CsLu₃Cu₂Te₆ (C2/m); r²SCAN+rVV10; band centre from the valence band top (filled shells, Cu 3d): -2.54 eV; electrons per atom (filled shells, Te 5s): 1.7; band centre from the valence band top (filled shells, Te 5s): -11.33 eV; electrons per atom (filled shells, Te 5p): 4.6; band centre from the valence band top (filled shells, Te 5p): -2.84 eV
SnTe (R3m); r²SCAN + spin-orbit coupling; valence spin splitting: 140 meV; valence spin splitting coefficient α: 3.8 eV Å; conduction spin splitting: 170 meV; conduction spin splitting coefficient α: 4.6 eV Å
Ba₃CaSn₂O₉ (P3̄m1); vdW-DF-C09 (remark: doubtful: it includes the strain energy of another functional's geometry); formation energy: -2.4 eV per atom
ScGa₆Al₂ (P2₁/c); r2SCAN; formation energy: -0.1 eV per atom